[r2SCAN and r2SCAN+rVV10] In2Ba4Te2S5 (space group P4/mbm, tetragonal): high-frequency dielectric constant = 5.83, ionic permittivity = 7.56, refr. index = 2.41, birefringence = 0.112, reflectance in the transparent region below the gap = 0.172, α_e = 57.0 Å³ per formula unit
[HSE06] ZnCa3O4 (space group Pmn2_1, orthorhombic): high-frequency dielectric constant = 3.15, refr. index = 1.78, birefringence = 0.022, reflectance in the transparent region below the gap = 0.078, α_e = 12.0 Å³ per formula unit
[HSE06] Ga10Pb3GeO20 (space group C2/m, monoclinic): high-frequency dielectric constant = 3.72, refr. index = 1.93, birefringence = 0.030, reflectance in the transparent region below the gap = 0.100, α_e = 50.2 Å³ per formula unit
[HSE06] GaGeSbSe (space group P3m1): high-frequency dielectric constant = 10.1, refr. index = 3.17, birefringence = 0.393, reflectance in the transparent region below the gap = 0.271, α_e = 19.6 Å³ per formula unit
[HSE06] Zn3YP3 (space group P6_3/mmc, hexagonal): high-frequency dielectric constant = 10.7, refr. index = 3.28, birefringence = 0.061, reflectance in the transparent region below the gap = 0.283, α_e = 24.7 Å³ per formula unit
[HSE06] AuAsO4 (space group C2/c, monoclinic): high-frequency dielectric constant = 3.64, refr. index = 1.91, birefringence = 0.260, reflectance in the transparent region below the gap = 0.097, α_e = 10.3 Å³ per formula unit
[r2SCAN+U] Li3Co2GaO6 (space group P-3m1): high-frequency dielectric constant = 4.68, frequency of the lowest-lying optic mode at the zone centre = 70 cm^-1, wavenumber of the highest vibrational mode at the Brillouin zone center with TO–LO splitting = 698 cm^-1, ω_min of the polar optical modes = 237 cm^-1, Δn(0) = 0.73
[r2SCAN+U and HSE06] inverse spinel Al2NiO4 (space group P4_122, tetragonal): high-frequency dielectric constant = 3.35, ionic permittivity = 4.89, refr. index = 1.83, birefringence = 0.000, reflectance in the transparent region below the gap = 0.086, α_e = 6.81 Å³ per formula unit; vs lab value: Al2NiO4 (Fd-3m): refractive index 1.875 (at 589 nm)
[HSE06] Sr3MgSiN4 (space group Pnna): high-frequency dielectric constant = 4.82, refr. index = 2.20, birefringence = 0.031, reflectance in the transparent region below the gap = 0.140, α_e = 19.1 Å³ per formula unit
[HSE06] BaVN2 (space group Cmce): high-frequency dielectric constant = 8.31, refr. index = 2.88, birefringence = 0.677, reflectance in the transparent region below the gap = 0.235, α_e = 11.2 Å³ per formula unit
[HSE06] TeSe2 (space group R-3m): high-frequency dielectric constant = 19.1, refr. index = 4.37, birefringence = 1.717, reflectance in the transparent region below the gap = 0.394, α_e = 17.2 Å³ per formula unit
[HSE06] NbNaO3 (space group R3c, rhombohedral): high-frequency dielectric constant = 4.43, refr. index = 2.10, birefringence = 0.082, reflectance in the transparent region below the gap = 0.126, α_e = 7.62 Å³ per formula unit
[r2SCAN] zincospiroffite (Zn2Te3O8): high-frequency dielectric constant = 4.06, ionic permittivity = 12.9, refr. index = 2.02, birefringence = 0.251, reflectance in the transparent region below the gap = 0.113, α_e = 23.2 Å³ per formula unit
[r2SCAN+U and HSE06] VNiF6 (space group P-1, triclinic): high-frequency dielectric constant = 2.66, ionic permittivity = 3.72, refr. index = 1.63, birefringence = 0.028, reflectance in the transparent region below the gap = 0.057, α_e = 8.16 Å³ per formula unit
[r2SCAN and r2SCAN+rVV10] alpha-MoHg2O4: high-frequency dielectric constant = 6.31, ionic permittivity = 10.6, refr. index = 2.51, birefringence = 0.590, reflectance in the transparent region below the gap = 0.185, α_e = 17.0 Å³ per formula unit
[r2SCAN] monoclinic NbLaO4: high-frequency dielectric constant = 4.41